With r2SCAN and HSE06, we obtain for MnCr2Se2S2 [#216] (remark: signs depend on the cell's orientation) an e14 coefficient of 0.02 C/m².
Calculations on Mn3Te2Se4 [#156] with HSE yield a calculated bandgap of 0.00 eV.
With r²SCAN, we obtain for Sr6Ta2O11 [#1] a Pugh's ductility index (B/G) of 1.99, a longitudinal acoustic velocity of 5.27 km s⁻¹, a speed of sound (transverse waves) of 2.89 km s⁻¹, an average sound speed v_avg of 3.22 km s⁻¹, a Debye temperature (Θ_D) of 385 K and a minimum phonon thermal conductivity of 0.99 W/(m K).
With r2SCAN+rVV10 shifted to the HSE06 gap, we obtain for Pb(SCN)2 [#15] a n at 589 nm along the indicatrix axis 21° from the crystallographic c axis of 2.00, a refractive index at 589 nm in a direction 19° from the a axis of 2.58 and a refractive index along the b axis at 589 nm of 2.75.
Calculations on K2NiBr5 [P4/mmm] with r2SCAN+U+rVV10 yield a formation enthalpy of -1.15 eV per atom.
Calculations on VNiGa2 [#123] with r²SCAN yield a principal EFG component V_zz at the V site of 1.59 ×10²¹ V/m², an EFG asymmetry (V) of 0.00, an unsigned quadrupole coupling constant (QCC) of V of 2.00 MHz, a highest NQR transition frequency for V of 0.428 MHz, a principal EFG component V_zz at the Ni site of 4.17 ×10²¹ V/m² and an EFG asymmetry (Ni) of 0.00.
With r2SCAN+rVV10 with HSE06 band edges, we obtain for the tetragonal tin monoxide (001)/orthorhombic phosphorus (010) heterojunction a valence band offset (SnO relative to P) of 0.114 eV and a conduction band offset (SnO relative to P) of -0.0364 eV.
With HSE, we obtain for Cs2K3NiAs2 [#194] a highest Ni on-site moment magnitude within atom-centered spheres of 0.92 μB.
Calculations on Ti3Cu [Fm-3m] with HSE12s yield a frequency of the lowest Γ-point optical mode (negative values denote imaginary frequencies) of 137.6 cm⁻¹.
Calculations on SrCaZr2O6 [#123] with GGA-PBEsol yield an atomic volume of 14.0 A^3/atom.
With r²SCAN, we obtain for CuIr2Te4 [#227] a mean net atomic charge of Cu from Bader analysis of 0.19 e, a mean net atomic charge of Ir from Bader analysis of -0.34 e and a mean net atomic charge of Te from Bader analysis of 0.12 e.
With SCAN, we obtain for MgAu2Al [Fm-3m] an atomic volume of 16.0 A^3/atom.
Calculations on Sr2MgMoO6 [C2/m] with r2SCAN+SOC yield a magnitude of the valence-band spin splitting of 0.00 meV, a valence-band spin-splitting constant of 0.00 eV Å, a conduction-band spin splitting of 0.00 meV and a coefficient α of the linear-in-k spin splitting in the conduction band of 0.00 eV Å.
Calculations on tin-119 Mössbauer spectra of Na2SnGeO5 [#129] with r²SCAN yield a Sn isomer shift relative to CaSnO3 or SnO2 of 0.38 mm/s, a quadrupolar splitting for Sn of 0.61 mm/s, a principal EFG component V_zz at the Sn site of -7.37 ×10²¹ V/m² and an EFG asymmetry (Sn) of 0.00.
Calculations on the (001) NaCu2O2 surface [#62] with r2SCAN+rVV10 yield a surface IP of 3.29 eV.
With r2SCAN+rVV10, we obtain for C12H17ClN3O6 [#43] a calculated bandgap of 1.14 eV.
With r2SCAN with HSE06 band edges, we obtain for an oxygen interstitial in Mg3ZnO4 [#221] (at the chemical potential limit most favorable to the defect) (remark: further charges may be stable) a defect formation enthalpy with the Fermi energy at midgap of 3.55 eV.
Calculations on tetragonal calcium molybdate (001) covered by monoclinic niobium diantimonide (20-1) with r2SCAN+rVV10 (remark: this method failed a lab check: work of separation) yield a work of separation per unit area of 0.364 J/m^2.
Calculations on Al3Ge [#221] with PET-OMAD-S (machine-learned potential) yield a formation enthalpy of 0.07 eV per atom.
Calculations on LiS8 [#2] (under 1.5 GPa) with SCAN+rVV10 yield an average DOS within approximately ±0.2 eV of the Fermi level of 0.249 states/eV per atom.
With r²SCAN, we obtain for Sc4NiPd2Ag [#166] an interband part of Im ε(ω) at a photon energy of 3 eV of 6.8 and an interband part of Im ε(ω) at a photon energy of 5 eV of 8.6.
Calculations on Sc12RuAl3 [P4/mmm] with r²SCAN yield a magnetic moment per atom of 0.02 μB per atom.
Calculations on ZnMn3O7 [#148] (300 K) with r2SCAN+U yield a v_median of heat carriers along the axis of smallest κ of 3.0 km s⁻¹ and a median heat-carrier lifetime in the least thermally conductive direction of 77 ps.
Calculations on P4/mbm YB4(110) on Fm-3m Co2MnSi(211) with r2SCAN+rVV10 yield a work of separation per unit area of 3.58 J/m^2, a minimum interfacial distance of 1.94 Å and a contact potential difference (CPD) of 0.152 eV.